DFT results

| Compound | Symmetry | Functional | Result |
|---|---|---|---|
| CrCoRu$_{2}$ | No. 123 | r2SCAN | energy above the convex hull 128 meV per atom; cohesive energy E$_{c}$ 5.07 eV atom⁻¹; D(E$_{F}$) 0.90 per eV per atom; bare Sommerfeld coefficient 8.52 mJ/(mol K²); ρ 10.16 g/cc |
| Ba$_{2}$YPoO$_{6}$ | No. 148 | r2SCAN | energy above the convex hull 0.0 meV per atom; cohesive energy E$_{c}$ 5.34 eV atom⁻¹; D(E$_{F}$) 0.20 per eV per atom; bare Sommerfeld coefficient 4.6 mJ/(mol K²); ρ 6.81 g/cc; heat of formation with spin-orbit effects included -2.528 eV atom⁻¹ |
| cubic CeCu6O8Br | Fm-3m | r2SCAN | energy above the convex hull 0.0 meV per atom; cohesive energy E$_{c}$ 4.52 eV atom⁻¹; D(E$_{F}$) 0.09 per eV per atom; bare Sommerfeld coefficient 3.4 mJ/(mol K²); ρ 6.05 g/cc |
| RhAg2Zn3 | Cmmm | r2SCAN | energy above the convex hull 67 meV per atom; cohesive energy E$_{c}$ 2.79 eV atom⁻¹; D(E$_{F}$) 0.27 per eV per atom; bare Sommerfeld coefficient 3.84 mJ/(mol K²); ρ 9.63 g/cc |
| NiRh$_{3}$Pt | No. 12 | r2SCAN | energy above the convex hull 41 meV per atom; cohesive energy E$_{c}$ 5.34 eV atom⁻¹; D(E$_{F}$) 1.32 per eV per atom; bare Sommerfeld coefficient 15.55 mJ/(mol K²); ρ 13.79 g/cc; heat of formation with spin-orbit effects included -0.013 eV atom⁻¹ |
| Fe3Co4Pt | P4/mmm | r2SCAN | energy above the convex hull 50 meV per atom; cohesive energy E$_{c}$ 4.99 eV atom⁻¹; D(E$_{F}$) 0.54 per eV per atom; bare Sommerfeld coefficient 10.16 mJ/(mol K²); ρ 10.45 g/cc; heat of formation with spin-orbit effects included -0.163 eV atom⁻¹ |
| CuAu4Zn5 | P4/mmm | r2SCAN | energy above the convex hull 15 meV per atom; cohesive energy E$_{c}$ 2.69 eV atom⁻¹; D(E$_{F}$) 0.23 per eV per atom; bare Sommerfeld coefficient 5.4 mJ/(mol K²); ρ 13.05 g/cc; heat of formation with spin-orbit effects included -0.200 eV atom⁻¹ |
| Sr$_{6}$Bi$_{2}$NS | No. 225 | r2SCAN+rVV10 | energy above the convex hull 94 meV per atom; cohesive energy E$_{c}$ 3.71 eV atom⁻¹; D(E$_{F}$) 0.30 per eV per atom; bare Sommerfeld coefficient 7.2 mJ/(mol K²); ρ 5.18 g/cc; heat of formation with spin-orbit effects included -1.234 eV atom⁻¹ |
| Nb$_{2}$Co$_{3}$Rh$_{3}$ | No. 47 | r2SCAN | energy above the convex hull 28 meV per atom; cohesive energy E$_{c}$ 5.71 eV atom⁻¹; D(E$_{F}$) 0.54 per eV per atom; bare Sommerfeld coefficient 10.24 mJ/(mol K²); ρ 10.35 g/cc |
| Sc$_{5}$NS$_{4}$ | No. 87 | r2SCAN | energy above the convex hull 80 meV per atom; cohesive energy E$_{c}$ 5.73 eV atom⁻¹; D(E$_{F}$) 0.49 per eV per atom; bare Sommerfeld coefficient 11.4 mJ/(mol K²); ρ 3.69 g/cc |
| LiYbGaF$_{6}$ | No. 163 | r2SCAN | energy above the convex hull 55 meV per atom; cohesive energy E$_{c}$ 4.66 eV atom⁻¹; D(E$_{F}$) 0.34 per eV per atom; bare Sommerfeld coefficient 7.11 mJ/(mol K²); ρ 5.39 g/cc; heat of formation with spin-orbit effects included -3.352 eV atom⁻¹ |
| La$_{4}$Ir | No. 141 | r2SCAN | energy above the convex hull 0.0 meV per atom; cohesive energy E$_{c}$ 5.01 eV atom⁻¹; D(E$_{F}$) 0.94 per eV per atom; bare Sommerfeld coefficient 11.15 mJ/(mol K²); ρ 7.04 g/cc; heat of formation with spin-orbit effects included -0.429 eV atom⁻¹ |